compound & symmetry & system & method & remark & result & measured \\
\hline
Cu2SnO2 & P21/c & - & DFT-r2SCAN & - & enthalpy of formation -0.79 eV atom⁻¹ & - \\
BiBr2F & Immm & - & optB86b-vdW & - & density ρ 5.40 g/cm3; energy relative to competing phases 50 meV atom⁻¹ & - \\
quartz-type germania & - & - & DFT-HSE06 & - & calculated E$_{g}$ (direct) 5.53 eV & band gap = 6.6 eV (hexagonal, quartz type) \\
ordered SrMnSb$_{0.5}$As$_{1.5}$ & #44 & - & DFT-r2SCAN & - & density ρ 5.34 g/cm3; energy relative to competing phases -10 meV atom⁻¹; energy of cohesion 3.57 eV atom⁻¹ & - \\
ScTiCN & #160 & - & DFT-PBEsol & - & logarithmic average phonon frequency ω$_{log}$ 42.3 meV; electron–phonon coupling constant times mean square phonon energy 589 meV² & - \\
rock-salt YSe & Fm-3m & - & DFT-PBEsol & - & DOS within ~0.2 eV of E$_{F}$ 0.495 states/eV per atom; average band velocity magnitude at E$_{F}$ 8.500 10⁵ m/s; VRH shear modulus G 34.50 GPa; Young's modulus E in the Hill approximation 91.47 GPa; elastic stiffness coefficient c$_{11}$ 218.0 GPa; elastic stiffness coefficient c$_{12}$ 22.14 GPa & - \\
AlPO$_{4}$ (aluminium phosphate) & #82 & - & DFT-r2SCAN & - & in-plane strain for the best match to the Si(001) substrate without symmetry breaking 9.0 %; area of the smallest cell lattice-matched to silicon (001) to within 2% 193 Å²; lattice mismatch strain with Si(001) for the best simple match that retains symmetry 9.0 %; in-plane strain for the best simple epitaxial match to the silicon (001) substrate 7.1 % & - \\
ordered AlP$_{0.5}$Sb$_{0.5}$ & #115 & under uniaxial strain of -0.75% in the [001] direction & LAK & doubtful & CBM effective mass 0.28 m_0 & - \\
Cs2AgInCl6 double perovskite & Fm-3m & - & r²SCAN+rVV10 & - & enthalpy of formation -1.75 eV atom⁻¹ & - \\
Li$_{4}$ClF$_{3}$ & #221 & - & DFT-PBEsol & - & B$_{0}$ 55 GPa & - \\
L21 Mn$_{2}$CrAl & - & - & DFT-PBE & - & density ρ 6.68 g/cm3; energy relative to competing phases 30 meV atom⁻¹; energy of cohesion 3.98 eV atom⁻¹; electronic DOS g(E$_{F}$) 0.67 per eV per atom & - \\
SnGeTe2 & Cm & - & r²SCAN+rVV10 & - & calculated E$_{g}$ (direct) 0.50 eV & - \\
SiC$_{2}$F$_{5}$ & #1 & - & r²SCAN+rVV10 & - & density ρ 2.27 g/cm3; energy relative to competing phases 55 meV atom⁻¹; energy of cohesion 5.47 eV atom⁻¹ & - \\
LiIrB & #194 & - & DFT-r2SCAN & - & enthalpy of formation -0.25 eV atom⁻¹ & - \\
InP (indium phosphide) & - & - & PW91 & - & CBM effective mass 0.04 m_0 & electron mass = 0.075 m_e (band edge) \\
LiAlS$_{2}$ (lithium aluminum disulfide) & #33 & - & DFT-r2SCAN & - & clamped-ion permittivity ε$_{∞}$ computed with the r2SCAN functional 4.01 & - \\